{"compound": "BaRh3B2", "space_group": "P6/mmm", "method": "DFT (PBEsol)", "cell volume per atom [Å³/atom]": 13.7}